First-principles data

[DFT-r2SCAN] Ba3Sc2O5Te (No. 123): main component Vzz of the EFG tensor at Sc = 5.53 ×10²¹ V/m², scandium electric field gradient (EFG) asymmetry parameter = 0.00, magnitude of the Sc quadrupole coupling constant = 29.4 MHz, highest ν_NQR(Sc) = 6.31 MHz, main component Vzz of the EFG tensor at Te = 17.6 ×10²¹ V/m², tellurium electric field gradient (EFG) asymmetry parameter = 0.00
[DFT-r2SCAN] K3Sr2PaO6 (C2/m): main component Vzz of the EFG tensor at Sr = 8.08 ×10²¹ V/m², strontium electric field gradient (EFG) asymmetry parameter = 0.02, magnitude of the Sr quadrupole coupling constant = 59.6 MHz, highest ν_NQR(Sr) = 9.93 MHz, main component Vzz of the EFG tensor at Pa = 26.2 ×10²¹ V/m², protactinium electric field gradient (EFG) asymmetry parameter = 0.05